First-principles data

crystal  space group  functional  result
tetragonal Ba₄PbBi₂  I4̄2d  DFT-r2SCAN  unit-cell volume 1231 Å³; number of formula units Z 4
orthorhombic RhTe₃  Pnnm  r2SCAN+D4  unit-cell volume 413.3 Å³; number of atoms in the cell 16; volume per atom 25.83 Å³
Au8Ag  I4/mmm  EAM (force field)  unit-cell volume (18 atoms) 304.4 Å³; volume per atom 16.91 Å³
tetragonal Li₄SrTe₂Br₂  P4/mmm  SevenNet-0+D3(BJ) (machine-learned potential)  unit-cell volume (9 atoms) 247.8 Å³; volume per atom 27.54 Å³
β-Ga2O3  C2/m  PET-OMat-S (machine-learned potential)  unit-cell volume (Z = 4) 220.0 Å³
ferroelectric LiNbO₃  R3c  DFT-PBEsol  unit-cell volume (hexagonal axes) 315.2 Å³; number of atoms in the cell 30
orthorhombic Sc₅Sn  Cmmm  DFT-r2SCAN  unit-cell volume 284.2 Å³; number of formula units Z 2
monoclinic Ta₂NbGe₃Si₃  C2  DFT-PBEsol  unit-cell volume (18 atoms) 271.8 Å³; volume per atom 15.10 Å³
orthorhombic NaLiCrO₄  Cmcm  DFT-r2SCAN  unit-cell volume 346.1 Å³; number of formula units Z 4
tetragonal BaMg₂AgAl  I4mm  DFT-PBEsol  unit-cell volume (Z = 2) 261.9 Å³; volume per atom 26.19 Å³
monoclinic CaClI  C2/m  rVV10  unit-cell volume (Z = 4) 408.5 Å³; volume per atom 34.04 Å³
cubic Gd₂NH₃  Pn3̄m  DFT-HSE06  unit-cell volume (12 atoms) 155.0 Å³
Zr3AlN  Cmcm  DFT-PBEsol  unit-cell volume 341.6 Å³; number of formula units Z 4
trigonal Rb₂O  P3̄m1  r2SCAN+rVV10  unit-cell volume 84.15 Å³; number of formula units Z 1
tetragonal Ti₄NbMo₃N₄  I4mm  HSEsol  unit-cell volume (24 atoms) 280.0 Å³; volume per atom 11.67 Å³
monoclinic CuNb₃O₈  P2₁/c  DFT-PBEsol  unit-cell volume (Z = 4) 547.2 Å³; volume per atom 11.40 Å³